MnPd2Te3 in C2/m
functional: DFT-r2SCAN
number of electrons in occupied 3d states per Mn atom: 5.5
mean energy of the filled manganese 3d states measured from the Fermi level: -3.31 eV
number of electrons in occupied 4d states per Pd atom: 9.3
mean energy of the filled palladium 4d states measured from the Fermi level: -3.15 eV
number of electrons in occupied 5s states per Te atom: 1.8
mean energy of the filled tellurium 5s states measured from the Fermi level: -11.67 eV

La3GaO6 in Cmc21, Cr on Ga's site
functional: r2SCAN with HSE06 band edges
emission linewidth at 300 K for hole capture by the 0 charge state: 0.74 eV

orthorhombic MoPRu in #62, no spin
functional: r2SCAN+rVV10
density: 9.45 g cm⁻³
cohesive energy of the solid: 5.98 eV atom⁻¹
DOS(E_F): 0.777 per eV per atom

GaAlSSe2 in Cc, neutral Al vacancy, 30-atom cell
functional: r2SCAN+D3(BJ)
calculated energy of the lowest unoccupied state relative to the highest occupied state: 0.485 eV

CaYTe2 in P-3m1
functional: vdW-DF-cx
net magnetization: 0.0 Bohr magnetons per atom

Cu2ZnGeTeS3 in Cm, Mo on Cu's site
functional: r2SCAN, against HSE06's band edges
donor transition level below the conduction band minimum: 0.36 eV
acceptor charge transition level referenced to the VBM: 1.00 eV
energy separation between the deepest defect level and the nearest band edge: 0.44 eV
defect emission peak energy: 0.43 eV
classical carrier capture barrier ΔE_b: 0.17 eV

Zr2GaAl5 in Pbam
functional: DFT-r2SCAN
R at λ = 450 nm: 49 %
R at λ = 550 nm: 44 %
R at λ = 633 nm: 46 %
R at λ = 650 nm: 48 %

trigonal AgBRh₂ in #164
functional: DFT-r2SCAN
volume-normalized absorption cross section of a small nanosphere in water (400–700 nm): 25 μm²/μm³
volume-normalized absorption cross section of a small nanosphere in water (700–1350 nm): 5.7 μm²/μm³

orthorhombic Cu₂MgO₄ in #63
functional: DFT-r2SCAN
ΔE to next VB (same spin): 0.25 eV

rhombohedral IrNiSnZr in #160, +2.4% uniaxial strain along [11-20]
functional: DFT-r2SCAN
density of states within about 0.2 eV of the Fermi energy: 0.741 states/eV per atom
mean Fermi velocity ⟨v_F⟩: 3.162 10⁵ m/s
E_strain: 2.068 meV/atom
stress along the uniaxial loading direction (positive for tension): 1.936 GPa

monoclinic ordered ZrW₀.₅Mo₀.₅C₂ in #10, neutral Va_Mo defect, 32-atom cell, from the pure elements
functional: r2SCAN+SOC
remark: doubtful: it includes the strain energy of another functional's geometry
energy of formation: 4.3 eV

tetragonal AgCu₆ in #139
functional: DFT-r2SCAN
smallest copper–copper separation d_min: 2.50 Å
smallest silver–silver separation d_min: 2.65 Å

monoclinic CdK₂S₄U in #10
functional: r2SCAN+rVV10 shifted to the HSE06 gap
refractive index at 589 nm at 32° to the c axis: 2.12
refractive index at 589 nm in a direction 14° from the a axis: 2.25
real part of the refractive index for E ∥ b at 589 nm: 2.39

tetragonal InIr₅Sc₄ in #123
functional: DFT-r2SCAN
colour parameter L*: 76
a* value: 2
b*: 15
CIELAB chroma C*: 16

orthorhombic AlC₄HfTi₂ in #47
functional: r2SCAN-L
remark: doubtful: it includes the strain energy of another functional's geometry
ΔE_f: -0.6 eV atom⁻¹

hexagonal Laves phase CeOs₂
functional: DFT-r2SCAN
shear modulus: 26.7 GPa
elastic modulus: 77.0 GPa
Poisson's ratio: 0.44
density: 15.8 g cm⁻³
bulk modulus B: 215 GPa
elastic anisotropy index Aᵁ: 0.60